DFT results

compound  symmetry  functional  result
trigonal NpU2K3O9  P-3m1  DFT (r2SCAN)  net moment 0.00 μB/formula unit
cation-ordered rock-salt lithium orthoniobate  -  hybrid DFT (HSE06)  net magnetic moment 0.00 μB/formula unit